CaPt3Si2 in C2/m
functional: DFT-r2SCAN
450 nm reflectance: 51 %
550 nm reflectance: 56 %
633 nm reflectance: 58 %
650 nm reflectance: 59 %